Computed values

compound	symmetry	system	functional	result
TaAlMg₂N₄	#31	electrons	r²SCAN + SOC	thermopower at 900 K for a doping level of 1e+18 cm⁻³ -675 μV/K; thermopower at 900 K for a doping level of 1e+19 cm⁻³ -477 μV/K; thermopower at 900 K for a doping level of 1e+20 cm⁻³ -286 μV/K; thermopower at 900 K for a doping level of 1e+21 cm⁻³ -127 μV/K
SnIn₂ZnP₄	#121	electrons	r²SCAN + SOC	thermopower at 900 K for a doping level of 1e+18 cm⁻³ -400 μV/K; thermopower at 900 K for a doping level of 1e+19 cm⁻³ -233 μV/K; thermopower at 900 K for a doping level of 1e+20 cm⁻³ -149 μV/K